Simulation summary

Be4CdSSe4 [Imm2] by DFT (PBEsol) → cell volume (20 atoms) 364.2 Å³